WC run on InAgAu₂ (space group Pmm2) finished: unit cell volume (4 atoms) = 73.23 Å³, volume per atom = 18.31 Å³
DFT (LDA) run on ZrSrN₂ (space group R-3m) finished: volume of the conventional unit cell (hexagonal axes, 12 atoms) = 166.6 Å³